Computed values

| Compound | Functional | Work of separation [J/m²] | Shortest distance across [Å] | Interface dipole [eV] |
|---|---|---|---|---|
| Ba₃P₂O₈(0001) (R3̄m)/Ga₂O₃(011̄2) (R3̄c) junction | r2SCAN+rVV10 | 0.77 | 1.92 | -2.39 |